DFT results

magnesium manganese oxide (Mg3Mn2O8) (Cmce) / r2SCAN+U shifted to the HSE06 gap / calculated energy difference ΔE (absorption onset minus band gap): 0.17 eV / energy at which direct absorption first reaches 10 per micrometre: 3.17 eV / linear absorption coefficient (direct transitions, 589 nm): 0.00 per μm / ideal solar cell efficiency for a 0.5 μm thick absorber with direct absorption only: 5.5 %
Cu2HfTe2Se (C2/m) / r2SCAN shifted to the HSE06 gap / calculated energy difference ΔE (absorption onset minus band gap): 0.21 eV / energy at which direct absorption first reaches 10 per micrometre: 1.85 eV / linear absorption coefficient (direct transitions, 589 nm): 15 per μm / ideal solar cell efficiency for a 0.5 μm thick absorber with direct absorption only: 24.2 %
francium copper oxide (FrCu3O2) (P-3m1) / r2SCAN shifted to the HSE06 gap / calculated energy difference ΔE (absorption onset minus band gap): 0.05 eV / energy at which direct absorption first reaches 10 per micrometre: 3.39 eV / linear absorption coefficient (direct transitions, 589 nm): 0.00 per μm / ideal solar cell efficiency for a 0.5 μm thick absorber with direct absorption only: 7.5 %
rubidium silver niobium selenide (Rb2AgNbSe4) (Fddd) / r2SCAN+rVV10 shifted to the HSE06 gap / calculated energy difference ΔE (absorption onset minus band gap): 0.13 eV / energy at which direct absorption first reaches 10 per micrometre: 2.98 eV / linear absorption coefficient (direct transitions, 589 nm): 0.00 per μm / ideal solar cell efficiency for a 0.5 μm thick absorber with direct absorption only: 8.1 %
calcium bismuth oxide (CaBi2O5) (Pbca) / r2SCAN shifted to the HSE06 gap / calculated energy difference ΔE (absorption onset minus band gap): 0.59 eV / energy at which direct absorption first reaches 10 per micrometre: 2.86 eV / linear absorption coefficient (direct transitions, 589 nm): 0.33 per μm / ideal solar cell efficiency for a 0.5 μm thick absorber with direct absorption only: 14.5 %
PbS (P63/mmc) / r2SCAN+rVV10 shifted to the HSE06 gap / calculated energy difference ΔE (absorption onset minus band gap): 0.01 eV / energy at which direct absorption first reaches 10 per micrometre: 2.33 eV / ideal solar cell efficiency for a 0.5 μm thick absorber with direct absorption only: 23.8 %
C30H28S2 (P-1) / r2SCAN+rVV10 shifted to the HSE06 gap / calculated energy difference ΔE (absorption onset minus band gap): 0.11 eV / energy at which direct absorption first reaches 10 per micrometre: 2.86 eV / linear absorption coefficient (direct transitions, 589 nm): 0.00 per μm
Ta3SeI3Br4 (P3m1) / r2SCAN+rVV10 shifted to the HSE06 gap / calculated energy difference ΔE (absorption onset minus band gap): 0.00 eV / energy at which direct absorption first reaches 10 per micrometre: 1.77 eV / linear absorption coefficient (direct transitions, 589 nm): 1.6 per μm / ideal solar cell efficiency for a 0.5 μm thick absorber with direct absorption only: 31.5 %
sodium niobium oxide (NaNb10O18) (P2_1/c) / r2SCAN shifted to the HSE06 gap / calculated energy difference ΔE (absorption onset minus band gap): 0.26 eV / energy at which direct absorption first reaches 10 per micrometre: 1.60 eV / linear absorption coefficient (direct transitions, 589 nm): 37 per μm / ideal solar cell efficiency for a 0.5 μm thick absorber with direct absorption only: 24.4 %
intermetallic Ra2ZnBi2 (Ibam) / r2SCAN+rVV10 shifted to the HSE06 gap / calculated energy difference ΔE (absorption onset minus band gap): 0.08 eV / energy at which direct absorption first reaches 10 per micrometre: 1.46 eV / linear absorption coefficient (direct transitions, 589 nm): 35 per μm / ideal solar cell efficiency for a 0.5 μm thick absorber with direct absorption only: 24.0 %
Cu2FeGeS4 (I-4) / r2SCAN shifted to the HSE06 gap / calculated energy difference ΔE (absorption onset minus band gap): 0.01 eV / energy at which direct absorption first reaches 10 per micrometre: 2.45 eV / linear absorption coefficient (direct transitions, 589 nm): 3.8 per μm / ideal solar cell efficiency for a 0.5 μm thick absorber with direct absorption only: 23.8 %
Ca2MgCr2O8·2H2O (P-1) / r2SCAN+U shifted to the HSE06 gap / calculated energy difference ΔE (absorption onset minus band gap): 0.06 eV / energy at which direct absorption first reaches 10 per micrometre: 4.74 eV / linear absorption coefficient (direct transitions, 589 nm): 0.00 per μm / ideal solar cell efficiency for a 0.5 μm thick absorber with direct absorption only: 8.6 %
copper indium sulfide (CuIn5S8) (C2) / r2SCAN shifted to the HSE06 gap / calculated energy difference ΔE (absorption onset minus band gap): 0.08 eV / energy at which direct absorption first reaches 10 per micrometre: 2.87 eV / linear absorption coefficient (direct transitions, 589 nm): 3.2 per μm / ideal solar cell efficiency for a 0.5 μm thick absorber with direct absorption only: 29.1 %
MnH2Cl6 (C2/c) / r2SCAN+U+rVV10 shifted to the HSE06 gap / calculated energy difference ΔE (absorption onset minus band gap): 0.22 eV / energy at which direct absorption first reaches 10 per micrometre: 2.46 eV / linear absorption coefficient (direct transitions, 589 nm): 2.7 per μm / ideal solar cell efficiency for a 0.5 μm thick absorber with direct absorption only: 20.6 %
tungsten molybdenum selenide (W2MoSe6) (P3m1) / r2SCAN+rVV10 shifted to the HSE06 gap / calculated energy difference ΔE (absorption onset minus band gap): 0.41 eV / energy at which direct absorption first reaches 10 per micrometre: 2.07 eV / linear absorption coefficient (direct transitions, 589 nm): 12 per μm / ideal solar cell efficiency for a 0.5 μm thick absorber with direct absorption only: 20.1 %
ThTeS (Pnma) / r2SCAN+rVV10 shifted to the HSE06 gap / calculated energy difference ΔE (absorption onset minus band gap): 1.05 eV / energy at which direct absorption first reaches 10 per micrometre: 2.41 eV / linear absorption coefficient (direct transitions, 589 nm): 5.7 per μm / ideal solar cell efficiency for a 0.5 μm thick absorber with direct absorption only: 12.7 %
strontium chromium nitride (Sr5CrN5) (C2/m) / r2SCAN shifted to the HSE06 gap / calculated energy difference ΔE (absorption onset minus band gap): 0.18 eV / energy at which direct absorption first reaches 10 per micrometre: 0.80 eV / linear absorption coefficient (direct transitions, 589 nm): 17 per μm / ideal solar cell efficiency for a 0.5 μm thick absorber with direct absorption only: 16.7 %
CaYbH2Cl2 (P4mm) / r2SCAN shifted to the HSE06 gap / calculated energy difference ΔE (absorption onset minus band gap): 0.04 eV / energy at which direct absorption first reaches 10 per micrometre: 3.49 eV / linear absorption coefficient (direct transitions, 589 nm): 0.00 per μm / ideal solar cell efficiency for a 0.5 μm thick absorber with direct absorption only: 9.0 %
Cs4RbPu3O12 (I4/mmm) / r2SCAN shifted to the HSE06 gap / calculated energy difference ΔE (absorption onset minus band gap): 0.09 eV / energy at which direct absorption first reaches 10 per micrometre: 2.31 eV / linear absorption coefficient (direct transitions, 589 nm): 0.00 per μm / ideal solar cell efficiency for a 0.5 μm thick absorber with direct absorption only: 16.9 %
La3ONTe2 (Pnma) / r2SCAN+rVV10 shifted to the HSE06 gap / calculated energy difference ΔE (absorption onset minus band gap): 0.16 eV / linear absorption coefficient (direct transitions, 589 nm): 0.82 per μm / ideal solar cell efficiency for a 0.5 μm thick absorber with direct absorption only: 19.5 %
calcium tantalum tungsten oxide (Ca2TaWO6) (P2_1/c) / r2SCAN+U shifted to the HSE06 gap / calculated energy difference ΔE (absorption onset minus band gap): 0.15 eV / energy at which direct absorption first reaches 10 per micrometre: 2.44 eV / linear absorption coefficient (direct transitions, 589 nm): 1.5 per μm / ideal solar cell efficiency for a 0.5 μm thick absorber with direct absorption only: 19.2 %
strontium niobium fluoride (SrNbF6) (R-3m) / r2SCAN shifted to the HSE06 gap / calculated energy difference ΔE (absorption onset minus band gap): 0.10 eV / energy at which direct absorption first reaches 10 per micrometre: 7.24 eV / linear absorption coefficient (direct transitions, 589 nm): 0.00 per μm / ideal solar cell efficiency for a 0.5 μm thick absorber with direct absorption only: 2.5 %
Mg3N2 (R-3c) / r2SCAN shifted to the HSE06 gap / calculated energy difference ΔE (absorption onset minus band gap): 0.06 eV / energy at which direct absorption first reaches 10 per micrometre: 3.34 eV / linear absorption coefficient (direct transitions, 589 nm): 0.00 per μm / ideal solar cell efficiency for a 0.5 μm thick absorber with direct absorption only: 14.3 %
rubidium copper telluride (RbCuTe) (P-6m2) / r2SCAN+rVV10 shifted to the HSE06 gap / calculated energy difference ΔE (absorption onset minus band gap): 0.13 eV / ideal solar cell efficiency for a 0.5 μm thick absorber with direct absorption only: 26.4 %
Pb2CuO2IBr (Cm) / r2SCAN+rVV10 shifted to the HSE06 gap / calculated energy difference ΔE (absorption onset minus band gap): 0.37 eV / energy at which direct absorption first reaches 10 per micrometre: 1.91 eV / linear absorption coefficient (direct transitions, 589 nm): 13 per μm / ideal solar cell efficiency for a 0.5 μm thick absorber with direct absorption only: 19.7 %
KPb2UBr8 (P2/m) / r2SCAN+U shifted to the HSE06 gap / calculated energy difference ΔE (absorption onset minus band gap): 0.25 eV / energy at which direct absorption first reaches 10 per micrometre: 4.63 eV / linear absorption coefficient (direct transitions, 589 nm): 0.00 per μm / ideal solar cell efficiency for a 0.5 μm thick absorber with direct absorption only: 13.1 %
yttrium aluminum vanadium sulfide (Y3AlVS7) (P6_3) / r2SCAN shifted to the HSE06 gap / calculated energy difference ΔE (absorption onset minus band gap): 0.42 eV / energy at which direct absorption first reaches 10 per micrometre: 3.01 eV / linear absorption coefficient (direct transitions, 589 nm): 0.00 per μm / ideal solar cell efficiency for a 0.5 μm thick absorber with direct absorption only: 7.5 %
CaTaO2N (Pmc21) / r2SCAN shifted to the HSE06 gap / calculated energy difference ΔE (absorption onset minus band gap): 0.27 eV / energy at which direct absorption first reaches 10 per micrometre: 3.07 eV / linear absorption coefficient (direct transitions, 589 nm): 0.00 per μm / ideal solar cell efficiency for a 0.5 μm thick absorber with direct absorption only: 4.9 %
TlO(OH) (Pmn21) / r2SCAN shifted to the HSE06 gap / calculated energy difference ΔE (absorption onset minus band gap): 0.02 eV / energy at which direct absorption first reaches 10 per micrometre: 2.72 eV / linear absorption coefficient (direct transitions, 589 nm): 5.2 per μm / ideal solar cell efficiency for a 0.5 μm thick absorber with direct absorption only: 31.2 %
intermetallic Na2CaMgBi2 (Pmc2_1) / r2SCAN shifted to the HSE06 gap with spin–orbit coupling / calculated energy difference ΔE (absorption onset minus band gap): 0.31 eV / energy at which direct absorption first reaches 10 per micrometre: 1.63 eV / linear absorption coefficient (direct transitions, 589 nm): 26 per μm / ideal solar cell efficiency for a 0.5 μm thick absorber with direct absorption only: 0.3 %
La2SnO2Se3 (Pnma) / r2SCAN shifted to the HSE06 gap / calculated energy difference ΔE (absorption onset minus band gap): 0.08 eV / energy at which direct absorption first reaches 10 per micrometre: 3.25 eV / linear absorption coefficient (direct transitions, 589 nm): 0.88 per μm / ideal solar cell efficiency for a 0.5 μm thick absorber with direct absorption only: 19.4 %
AgGa4Te7 (Pmn21) / r2SCAN+rVV10 shifted to the HSE06 gap / calculated energy difference ΔE (absorption onset minus band gap): 0.18 eV / energy at which direct absorption first reaches 10 per micrometre: 0.73 eV / ideal solar cell efficiency for a 0.5 μm thick absorber with direct absorption only: 12.1 %